Calculated properties

According to TM, a (0001)-oriented surface of WNi3 [#194] (4.2 Å thick film) (remark: doubtful: it includes the strain energy of another functional's geometry) has a surface energy of 2.72 J/m2.
According to r²SCAN, the (118) surface of Ca2ScPt7As3 [I-4m2] has a surface energy of 1.19 J/m2.